According to PBE0, monoclinic Na6 O1 S8 Si3 in P21/c, No. 14 has a conventional cell volume of 1608 Å³ and a number of formula units Z of 4. According to DFT-PBEsol, rhombohedral Cd3 Hg1 S2 Se2 in R3m, No. 160 has a conventional cell volume (hexagonal axes) of 640.8 Å³, a number of formula units Z of 3 and a volume per atom of 26.70 Å³. According to r2SCAN+D4, tetragonal Te2 Zr3 in I4/mmm, No. 139 has a conventional cell volume (10 atoms) of 260.1 Å³. According to r2SCAN+rVV10, tetragonal Hg4 Mg1 Se5 in I-4, No. 82 has a conventional cell volume of 567.2 Å³ and a number of atoms in the cell of 20. According to r2SCANh, CsF in P63/mmc has a conventional cell volume of 108.5 Å³ and a number of atoms in the cell of 4. At the vdW-DF level, trigonal I3 K2 Rb1 in P-3m1, No. 164 shows a conventional cell volume of 291.7 Å³, a number of atoms in the cell of 6 and a volume per atom of 48.61 Å³. At the rev-vdW-DF2 level, trigonal Sb1 Se1 in P-3m1, No. 164 shows a conventional cell volume of 335.4 Å³, a number of atoms in the cell of 12 and a volume per atom of 27.95 Å³. According to PET-OMAD-S (machine-learned potential), Heusler TiNi2In has a conventional cell volume of 220.3 Å³, a number of formula units Z of 4 and a volume per atom of 13.77 Å³. According to AM05, PdIn in Pm-3m has a conventional cell volume (Z = 1) of 34.06 Å³ and a volume per atom of 17.03 Å³. According to DFT-HSE06, orthorhombic Ca2 F5 N1 Sr2 in Immm, No. 71 has a conventional cell volume of 332.4 Å³ and a number of atoms in the cell of 20. At the SOGGA level, tetragonal Br2 Cd1 Cl2 Cs2 in I4/mmm, No. 139 shows a conventional cell volume (Z = 2) of 481.7 Å³. According to r2SCAN+rVV10, Na3LaCe2S6 in C2/m has a conventional cell volume of 592.1 Å³, a number of atoms in the cell of 24 and a volume per atom of 24.67 Å³. According to DFT-r2SCAN, Mg2Rh2As in P4/mbm has a conventional cell volume (Z = 2) of 165.8 Å³ and a volume per atom of 16.58 Å³. At the PET-MAD-S 1.6 (machine-learned potential) level, tetragonal At4 Hg1 In1 in I-4, No. 82 (remark: doubtful: it relaxed to a cell whose proportions differ from the given one's by over 8%) shows a conventional cell volume (12 atoms) of 541.0 Å³. At the DFT-r2SCAN level, orthorhombic B3 Fe1 Mn2 Nb3 in Cmcm, No. 63 shows a conventional cell volume (36 atoms) of 437.0 Å³. At the DFT-PBE level, hcp Ni shows a conventional cell volume (2 atoms) of 21.82 Å³ and a volume per atom of 10.91 Å³. According to PBE+D3(BJ), orthorhombic Se2 Zr1 in Pca21, No. 29 has a conventional cell volume (Z = 4) of 270.8 Å³ and a volume per atom of 22.57 Å³. According to mBEEF, trigonal K1 S1 Sc1 Se1 in P3m1, No. 156 has a conventional cell volume of 109.1 Å³ and a number of formula units Z of 1. At the DFT-PBEsol level, CoFe3 in P4/mmm shows a conventional cell volume (4 atoms) of 44.09 Å³. At the SevenNet-0 (machine-learned potential) level, monoclinic Co1 Pd1 Pt6 Si8 in Pm, No. 6 shows a conventional cell volume (Z = 1) of 238.2 Å³. According to MACE-MPA-0 (machine-learned potential), Mg8SnSi2Ge in I4/mmm has a conventional cell volume of 542.2 Å³, a number of formula units Z of 2 and a volume per atom of 22.59 Å³. According to DFT-PBEsol, tetragonal Cd1 O2 Zn1 in P-4m2, No. 115 has a conventional cell volume of 55.57 Å³ and a number of formula units Z of 1. According to SevenNet-0 (machine-learned potential), Y3GaO6 in R3 has a conventional cell volume (hexagonal axes) of 406.8 Å³ and a number of atoms in the cell of 30. At the PET-OMAD-S (machine-learned potential) level, perovskite MgCNi3 shows a conventional cell volume (5 atoms) of 53.67 Å³.